Simulation summary

At the r2SCAN meta-GGA level, HfFe3B2 [P6/mmm] shows a modulus of elasticity in shear of 131 GPa, an elastic modulus of 331 GPa, a transverse contraction ratio of 0.26, a crystallographic density D$_{x}$ of 9.66 g/cc, a bulk modulus −V(∂P/∂V) of 232 GPa and a universal anisotropy index A^U of 0.16. According to r2SCAN meta-GGA, Rb2NpNb3O12 [R-3m] has a calculated minimum direct energy gap of 0.98 eV and a calculated E$_{gap}$ with SO coupling of 0.81 eV. At the r2SCAN+rVV10 level, C$_{10}$H$_{12}$CuN$_{4}$O$_{4}$ [P2$_{1}$/c] shows a per-atom electron population of the occupied N(2p) states of 3.4, a mean energy of the filled nitrogen 2p states measured from the valence band edge of -5.96 eV, a per-atom electron population of the occupied H(1s) states of 0.6 and a mean energy of the filled hydrogen 1s states measured from the valence band edge of -6.62 eV. According to r2SCAN+rVV10, (HBr)(HI) [Cm] has an effective mass m$_{n}$* for electrons 2° away from [101] of 0.28 m_0, an effective mass m$_{n}$* for electrons 2° away from [10−1] of 1.1 m_0 and a m$_{e}$* along b of 2.0 m_0. At the r2SCAN+rVV10 level, TaNbCS$_{2}$ [P3m1] shows a dip position in the reflection spectrum of 630 nm and a dip reflectance of 25 %. At the r2SCAN with HSE06's shift level, a-Zn$_{0.52}$In$_{0.25}$Sn$_{0.23}$O$_{1.355}$ (remark: a learned potential made the glass) shows a n(633 nm) of 2.094. According to WC, LaLuRh5B4 [Fmm2] has a density of states within about 0.4 eV of the Fermi energy of 0.346 states/eV per atom. At the r2SCAN with HSE06 band edges level, a native Li interstitial (Li$_{\mathrm{i}}$) in CsLiSO$_{4}$ [Pnma] (in the growth that favours it most) (remark: further charges may be stable; The perfect crystal gains by a distortion that a defect or a carrier set off in another calculation, so it is probably unstable at 0 K, and these numbers are for the undistorted form) shows a defect formation energy of the +1 charge state for E$_{F}$ at the valence band edge of -2.91 eV and a defect formation energy of the 0 charge state for E$_{F}$ at the valence band edge of 2.75 eV.